DFT results

- ordered Hf0.5Zr0.5O2 (Pmmn): SevenNet-l3i5 (machine-learned potential) unit cell volume (12 atoms) 138.1 Å³
- CsMgPdF5 (Imma): DFT (r2SCAN) unit cell volume (Z = 4) 516.2 Å³
- ordered PbSe0.5S0.5 (P4/mmm): hybrid DFT (HSE06) unit cell volume (4 atoms) 112.1 Å³
- NbVRe2 (Fm-3m): MACE-MPA-0 (machine-learned potential) unit cell volume 244.5 Å³, number of formula units Z 4
- ordered LiTa0.75Nb0.25O3 (R3): DFT (r2SCAN) unit cell volume (hexagonal axes, 60 atoms) 631.2 Å³
- Zr6AuSn (Pm-3): r2SCAN+rVV10 unit cell volume (Z = 1) 170.7 Å³
- Cu2AlBSe4 (I-4): DFT (r2SCAN) unit cell volume (16 atoms) 307.2 Å³
- GeSiN2O (Cc): SevenNet-0 (machine-learned potential) unit cell volume (Z = 4) 264.0 Å³
- GaBN2 (Cm): PET-OMAD-S (machine-learned potential) unit cell volume (16 atoms) 134.9 Å³
- WMo2S2Se2Te2 (P3m1): rVV10 unit cell volume 203.2 Å³, number of atoms in the cell 9, volume per atom 22.57 Å³
- Hf2Ta (P-3m1): PET-OMat-S (machine-learned potential) unit cell volume (Z = 2) 125.9 Å³
- tetragonal TlInTe2: DFT-PBEsol unit cell volume 503.7 Å³, number of atoms in the cell 16, volume per atom 31.48 Å³